Simulation summary

With r2SCAN shifted to the HSE06 gap, we obtain for Rb4PbMg3F12 [Im-3m] a direct optical absorption onset E_onset at 10 μm⁻¹ of 7.06 eV, an α at 589 nm (direct transitions only) of 0.00 per μm and an ideal PCE at 0.5 μm absorber thickness (direct transitions only) of 0.0 %.